Calculated properties

When ordered Al1.5Ga0.5O3 (R3) is calculated with DFT-PBEsol, the cell volume V (hexagonal axes) is 265.3 Å³ and the number of atoms in the cell is 30. We ran DFT (r2SCAN) on YPtGe2 (Cmcm) and found that its unit cell volume (Z = 4) is 313.3 Å³. When zinc-blende CdTe (F-43m) is calculated with PET-OMat-S (machine-learned potential), the cell volume V (Z = 4) is 291.1 Å³. We ran MACE-MPA-0 (machine-learned potential) on Sn3Si (Pmma) and found that its unit-cell volume is 249.5 Å³, its number of formula units Z is 2 and its volume per atom is 31.18 Å³. We ran DFT (LDA) on ordered MgSe0.625S0.375 (I4/mmm) and found that its unit cell volume (32 atoms) is 607.5 Å³. When CsP3 (I4/mcm) is calculated with DFT (LDA), the unit-cell volume is 533.6 Å³, the number of atoms in the cell is 16 and the volume per atom is 33.35 Å³. When Zn5SSe4 (R3m) is calculated with Stillinger-Weber (force field), the unit cell volume (hexagonal axes) is 666.3 Å³, the number of formula units Z is 3 and the volume per atom is 22.21 Å³. We ran r2SCAN+rVV10 on Sr8Sb4OF2 (I4/mmm) and found that its cell volume is 861.0 Å³, its number of atoms in the cell is 30 and its volume per atom is 28.70 Å³. We ran DFT (r2SCAN) on Li3Y3VS8 (R-3m) and found that its unit cell volume (hexagonal axes) is 932.0 Å³ and its number of atoms in the cell is 45. When RbCaInTe3 (Cmcm) is calculated with r2SCAN+rVV10, the unit-cell volume is 885.8 Å³, the number of atoms in the cell is 24 and the volume per atom is 36.91 Å³. We ran DFT (r2SCAN) on LiMg2MnH6 (Fm-3m) and found that its cell volume is 291.6 Å³ and its number of atoms in the cell is 40. We ran GAM on TiIn (P4/mmm) and found that its cell volume V (Z = 1) is 39.02 Å³. We ran DFT (r2SCAN) on B3 MgTe and found that its unit-cell volume (Z = 4) is 269.8 Å³. We ran r2SCAN+U+rVV10 on Rb2V3O8 (P4bm) and found that its cell volume V is 431.1 Å³ and its number of atoms in the cell is 26. When BaAuHSe (R3m) is calculated with hybrid DFT (HSE06), the unit cell volume (hexagonal axes) is 388.1 Å³, the number of atoms in the cell is 12 and the volume per atom is 32.34 Å³. We ran DFT (r2SCAN) on NbVW4Mo2 (P-4m2) and found that its volume of the conventional unit cell (8 atoms) is 125.8 Å³. We ran r2SCAN+U on Ni2IO6 (Pnnm) and found that its unit cell volume (18 atoms) is 195.5 Å³. We ran hybrid DFT (HSE06) on AgAuInGaO4 (Pmma) and found that its unit cell volume (Z = 2) is 214.7 Å³. When FrCdCmSe3 (Cmcm) is calculated with r2SCAN+rVV10, the volume of the conventional unit cell (24 atoms) is 783.4 Å³. When Pb2SnTi3O9 (P4/mmm) is calculated with DFT (LDA), the unit cell volume (15 atoms) is 175.1 Å³. When Mo3IrRuAl3 (P3m1) is calculated with DFT-PBEsol, the unit cell volume is 123.1 Å³ and the number of formula units Z is 1. We ran DFT-PBEsol on Ag2ZnSnTe4 (Aem2) and found that its cell volume is 1004 Å³ and its number of formula units Z is 4. When YHfN2 (R-3m) is calculated with DFT (LDA), the unit-cell volume (hexagonal axes) is 148.0 Å³, the number of atoms in the cell is 12 and the volume per atom is 12.33 Å³. We ran DFT (r2SCAN) on ullmannite-type IrSbSe (P213) and found that its unit cell volume is 241.7 Å³, its number of atoms in the cell is 12 and its volume per atom is 20.14 Å³. When Sr2TiRuO6 (P4/mmm) is calculated with PET-OMat-S (machine-learned potential), the unit cell volume (10 atoms) is 123.3 Å³. When CdMn2ZrO6 (R3) is calculated with hybrid DFT (HSE06), the unit cell volume (hexagonal axes) is 346.1 Å³, the number of atoms in the cell is 30 and the volume per atom is 11.54 Å³. When ordered Pd3Te0.5Se3.5 (Cm) is calculated with r2SCAN+D3(BJ), the unit cell volume (28 atoms) is 554.3 Å³. We ran HSEsol on Rb2AgCuCl6 (I4/mmm) and found that its cell volume V is 505.6 Å³, its number of formula units Z is 2 and its volume per atom is 25.28 Å³. We ran r2SCAN+U+rVV10 on MnZrW2I12 (P2/m) and found that its unit cell volume is 606.1 Å³ and its number of atoms in the cell is 16. We ran r2SCAN+U+rVV10 on Fe2ICl6 (C2/c) and found that its conventional cell volume (36 atoms) is 1111 Å³. When SnSSe (R3m) is calculated with SCAN+rVV10 (remark: doubtful: it relaxed to a cell whose proportions differ from the given one's by over 8%), the volume of the conventional unit cell (hexagonal axes) is 429.9 Å³, the number of formula units Z is 6 and the volume per atom is 23.88 Å³. We ran DFT (r2SCAN) on Ti3PdPt2Ge2Si (Amm2) and found that its cell volume V (Z = 2) is 275.4 Å³ and its volume per atom is 15.30 Å³.